r2SCAN+rVV10 run on anti-Ruddlesden-Popper Ca₄P₂O(001) with a cubic NaCl(100) overlayer finished: work of separation W_sep = 0.381 J m⁻², smallest cross-interface atomic separation = 2.83 Å, interfacial dipole shift = -0.422 eV
r2SCAN+rVV10 run on cubic CoCr₂O₄(111) with a hexagonal Ta₃AlC₂(0001) overlayer (remark: this method failed a lab check: work of separation) finished: work of separation W_sep = 2.91 J m⁻²
r2SCAN+rVV10 run on monoclinic LaNbO₄(010) with a trigonal Er₂O₂Se(011̄1) overlayer finished: work of separation W_sep = 1.09 J m⁻², smallest cross-interface atomic separation = 2.27 Å, interfacial dipole shift = 0.34 eV
r2SCAN+rVV10 run on tetragonal ZnSiAs₂(110) with an orthorhombic CaBr₂(010) overlayer finished: work of separation W_sep = 0.45 J m⁻², smallest cross-interface atomic separation = 2.34 Å, interfacial dipole shift = 0.04 eV
r2SCAN+rVV10 run on cubic CaSe(100) with a cubic Ir(100) overlayer (remark: this method failed a lab check: work of separation) finished: work of separation W_sep = 1.72 J m⁻²
r2SCAN+rVV10 run on wurtzite-derived Mg₂PN₃(100) with a monoclinic Ca₃V₂O₈(100) overlayer finished: work of separation W_sep = 1.27 J m⁻², smallest cross-interface atomic separation = 1.96 Å, interfacial dipole shift = 1.18 eV
r2SCAN+rVV10 run on hexagonal Sr(0001) with a bcc Li(111) overlayer finished: work of separation W_sep = 0.851 J m⁻², smallest cross-interface atomic separation = 3.31 Å, work function of Li minus that of Sr = 0.0981 eV
r2SCAN+rVV10 run on C2/m Y2Si2O7(110) on P63/mmc GaSe(0001) finished: work of separation W_sep = 0.35 J m⁻², smallest cross-interface atomic separation = 2.93 Å, interfacial dipole shift = 0.52 eV